Calculated properties

TlAt in Fm-3m was studied in PET-MAD-S 1.6 (machine-learned potential), where its cell volume (Z = 4) equals 374.6 Å³. K₂AgF₄ in #14 was studied in r²SCAN, where its unit cell volume (14 atoms) equals 249.1 Å³. Within GGA-PBEsol, Al₂NP in #160 is found to have a volume of the unit cell (hexagonal axes) of 179.5 Å³ and a number of formula units Z of 3. H2O in C2221 was studied in r²SCAN+D3(BJ), where its cell volume V equals 200.2 Å³, its number of atoms in the cell equals 24 and its volume per atom equals 8.343 Å³. Within r²SCAN+rVV10, AgZnInTe3 in Cm is found to have a unit-cell volume (12 atoms) of 379.9 Å³. AuAlBr₄ in #166 was studied in rVV10, where its unit-cell volume (hexagonal axes, Z = 3) equals 476.2 Å³ and its volume per atom equals 26.46 Å³. La2CuMnO6 in P-1 was studied in r²SCAN+rVV10, where its volume of the conventional unit cell (10 atoms) equals 115.8 Å³. C₁₂H₁₃N₃S in #2 was studied in r²SCAN+rVV10, where its conventional cell volume equals 548.1 Å³, its number of formula units Z equals 2 and its volume per atom equals 9.450 Å³. Ga₃AlAs₃Sb in #8 was studied in PET-OMat-S (machine-learned potential), where its unit cell volume equals 403.9 Å³, its number of formula units Z equals 2 and its volume per atom equals 25.24 Å³. Within AM05+U, MgZn5O6 in P-3m1 is found to have a unit cell volume (Z = 1) of 110.2 Å³. CoPt₂Cu in #47 was studied in r²SCAN, where its cell volume V (4 atoms) equals 53.84 Å³. scheelite CeGeO₄ was studied in r²SCAN+U, where its volume of the unit cell equals 289.4 Å³ and its number of formula units Z equals 4. cubic CaRuO₃ was studied in PET-OMat-S (machine-learned potential), where its conventional cell volume (5 atoms) equals 60.02 Å³. Within LDA, SnCGe₂ in #115 is found to have a cell volume (Z = 1) of 74.73 Å³. TaZrSe₃Te in #156 was studied in rev-vdW-DF2, where its volume of the conventional unit cell equals 149.5 Å³ and its number of atoms in the cell equals 6. Au2Ag2SnSb in R3m was studied in PET-OMAD-S (machine-learned potential), where its volume of the unit cell (hexagonal axes) equals 395.8 Å³, its number of formula units Z equals 3 and its volume per atom equals 21.99 Å³. Within GGA-PBE, Nb₂WCrN₂ in #99 is found to have a unit cell volume (Z = 1) of 71.39 Å³ and a volume per atom of 11.90 Å³. Within rMS-RPBEl, RhSi2 in Fm-3m is found to have a volume of the conventional unit cell of 180.9 Å³, a number of atoms in the cell of 12 and a volume per atom of 15.08 Å³. Si2CGe in P-4m2 was studied in GGA-PBEsol, where its unit-cell volume (Z = 1) equals 59.54 Å³ and its volume per atom equals 14.88 Å³. Ca₂MgCu₃ in #194 was studied in r²SCAN, where its cell volume equals 232.7 Å³ and its number of formula units Z equals 2. C5H12Cl2N4OZn in P-1 was studied in HSE06+D3(BJ), where its conventional cell volume equals 529.5 Å³, its number of atoms in the cell equals 50 and its volume per atom equals 10.59 Å³. Within r²SCAN, Sr4PbO5 in C2/m is found to have a volume of the conventional unit cell of 345.2 Å³ and a number of atoms in the cell of 20. Within SevenNet-0 (machine-learned potential), SrYTiB2O7 in R3 is found to have a cell volume V (hexagonal axes, Z = 3) of 626.6 Å³. Within MACE-MPA-0+D3(BJ) (machine-learned potential), LiCH₃S₃ in #33 is found to have a unit-cell volume of 548.6 Å³ and a number of formula units Z of 4. Rb2IBrF2 in Cmcm was studied in N12, where its conventional cell volume (Z = 4) equals 692.3 Å³ and its volume per atom equals 28.85 Å³. Within rVV10, RhNi₃Al₄ in #123 is found to have a volume of the conventional unit cell (8 atoms) of 101.3 Å³. Y6PTe5 in C2/m was studied in r²SCAN+rVV10, where its cell volume V equals 673.2 Å³ and its number of atoms in the cell equals 24. Within r²SCAN, Sc3AgGa2 in P4/mmm is found to have a unit cell volume of 114.6 Å³ and a number of atoms in the cell of 6. Within r²SCANh, AgCu₇In₈S₁₆ in #82 is found to have a unit cell volume (Z = 2) of 1380 Å³. NbW3Mo2 in Imma was studied in GGA-PBEsol, where its cell volume equals 380.0 Å³ and its number of atoms in the cell equals 24. Ti4InPbN2 in P-6m2 was studied in MACE-MPA-0 (machine-learned potential), where its volume of the unit cell (8 atoms) equals 119.7 Å³. NH₄ICl₂ in #113 was studied in r²SCAN+D4, where its cell volume V equals 295.8 Å³ and its number of atoms in the cell equals 16.